crystal, symmetry, functional, result
CoNiSi2, Pmm2, TPSS, unit cell volume (4 atoms) 44.38 Å³; volume per atom 11.09 Å³
platinum tin phosphide (Pt5SnP), "P4/mmm, no. 123", r2SCAN+rVV10, unit cell volume 110.0 Å³; number of formula units Z 1; volume per atom 15.71 Å³
MgNiSi, P4/nmm, DFT (r2SCAN), unit cell volume 89.22 Å³; number of formula units Z 2
wurtzite AlN, P63mc, PBE+D3(BJ), unit cell volume (Z = 2) 41.56 Å³
Au-In compound Au8In, "I4/mmm, no. 139", DFT (r2SCAN), unit cell volume (Z = 2) 322.8 Å³
barium tantalum oxide (BaTaO3), "Pm-3m, no. 221", PET-MAD-S 1.6 (machine-learned potential), unit cell volume 68.23 Å³; number of atoms in the cell 5; volume per atom 13.65 Å³
Nb-Be compound Nb3Be2, "P4/mbm, no. 127", DFT (r2SCAN), unit cell volume 142.4 Å³; number of formula units Z 2
Mg-Ir-Cu compound Mg4IrCu2, "R-3m, no. 166", DFT (r2SCAN), "unit cell volume (hexagonal axes, 21 atoms) 353.2 Å³"
Li5CuS3, I-4m2, DFT (r2SCAN), unit cell volume 267.8 Å³; number of atoms in the cell 18
Ba2Bi2NiO6, Ccc2, r2SCAN+U, unit cell volume 806.5 Å³; number of formula units Z 4
rubidium barium oxide (Rb2BaO2), "P-3m1, no. 164", DFT (r2SCAN), unit cell volume (5 atoms) 128.8 Å³; volume per atom 25.76 Å³
tin germanide (SnGe3), "Pmm2, no. 25", DFT (r2SCAN), unit cell volume 206.0 Å³; number of formula units Z 2